monolayer GaTe contacted by Cd(0001) by r2SCAN+rVV10 with HSE06 band edges (remark: this method failed a lab check: a barrier's change between two contacts, against spectra) => Schottky barrier to the conduction band 0.329 eV, Schottky barrier to the valence band 1.79 eV